Simulation summary

Q: What does PBE give for RbLiEu₂F₆ in P4/nmm?
A: The calculated density is 5.15 g/cc, the energy above the convex hull of competing phases is 7 meV/atom, the cohesive energy (E_coh) is 4.69 eV/atom and the density of states at the Fermi energy is 0.10 per eV per atom.

Task: estimate the rev-vdW-DF2 result for ZnBe₂I₄Br₂ in Ibam.
Answer: calculated density 4.15 g/cc

Q: What does r²SCAN+rVV10 give for LiPdIn₂ in Fm3̄m?
A: The calculated density is 8.22 g/cc, the energy above the convex hull of competing phases is 2 meV/atom, the cohesive energy (E_coh) is 3.36 eV/atom and the density of states at the Fermi energy is 0.23 per eV per atom.

Q: What does r²SCAN+rVV10 give for TlInO₂Cl₂ in P2₁/m?
A: The calculated density is 5.81 g/cc and the cohesive energy (E_coh) is 3.52 eV/atom.

Task: estimate the r²SCAN result for MgZrN₂ in I4₁/amd.
Answer: calculated density 5.21 g/cc, energy above the convex hull of competing phases -112 meV/atom and cohesive energy (E_coh) 5.85 eV/atom

Q: What does r²SCAN give for ReRh in P6̄m2?
A: The calculated density is 17.04 g/cc, the energy above the convex hull of competing phases is 80 meV/atom, the cohesive energy (E_coh) is 6.62 eV/atom and the density of states at the Fermi energy is 0.81 per eV per atom.

Task: estimate the r²SCAN+rVV10 result for K₂Mo₅O₁₅ in C2/m.
Answer: calculated density 4.39 g/cc, energy above the convex hull of competing phases 19 meV/atom, cohesive energy (E_coh) 5.59 eV/atom and density of states at the Fermi energy 0.05 per eV per atom

Q: What does r²SCAN give for TcAlGe in C2/c?
A: The calculated density is 7.71 g/cc and the cohesive energy (E_coh) is 4.95 eV/atom.